First-principles data

rhombohedral As2 Ru3 Ti2 (R3m, no. 160), O_{As}, position 3a, x/a = 0, y/b = 0, z/c = 0.25
functional: r²SCAN with HSE06 band edges
remark: further charges may be stable
acceptor level (0/-1) above Ev: 0.00 eV
acceptor level (0/-1) below Ec: 0.89 eV
transition level (-1/-3) above Ev: 0.17 eV
transition level (-1/-3) below Ec: 0.72 eV

triclinic C₁₆H₂₂N₈NiO₁₀ (P1̄, no. 2)
functional: r²SCAN+rVV10
ΔEf: -0.42 eV atom⁻¹